We ran r2SCAN+U on trigonal NiCdPbF6 [#163] and found that its formation energy is -2.42 eV/atom.
When orthorhombic Mg2TeO5 [#63] is calculated with r2SCAN+D3(BJ)-ATM, the hole mass (harmonic mean over directions) is 2.324 m_e.
We ran vdW-DF3-opt1 on cubic ZrBa6Se2S6 [#225] and found that its volume is 33.3 Å³/atom.
When tetragonal Pt3Fe2Mn [#123] is calculated with DFT (PBEsol) (remark: not the ground state; without LO-TO splitting), the highest zone-center phonon is 222 cm-1.
When hexagonal Tb4TeSe3 [#194] is calculated with r2SCAN+rVV10, the formation energy is -1.98 eV/atom.
We ran DFT (r2SCAN) on trigonal Al6Co5 [#164] and found that its largest atomic moment is 0.71 μB, its magnetisation is 0.00 T, its size of the spin polarisation at Fermi level is 0.00 % and its lead of parallel spins over the best other order is -6 meV per magnetic atom.
We ran DFT (r2SCAN) on naquite (iron monosilicide) and found that its formation energy is -0.27 eV/atom. In experiments on FeSi (P213), the formation enthalpy is -19.2 kcal/mol (298 K, listed as formation energy).
When triclinic C6H8O4 [#1] (biaxial ε∥ = +3.6%, (010) plane) is calculated with HSE06+D3, the theoretical band gap is 5.03 eV.
We ran r2SCAN + SOC on tetragonal PtNi2CoN [#123] and found that its orbital moments (spins along a, N) is 0.004 μB.
When monoclinic Au3Ag3Ge10P12(21-1) [#5] is calculated with r2SCAN+rVV10 (remark: may be polar), the surface energy is 1.02 J/m2.
We ran hybrid DFT (HSE06) on monoclinic Al2Au2Se3Te [#5] (at 2 GPa) and found that its theoretical band gap is 2.03 eV.
When monoclinic LiCsCl2 [#15] is calculated with r2SCAN+rVV10, the elastic constant (C46) is 1.9 GPa.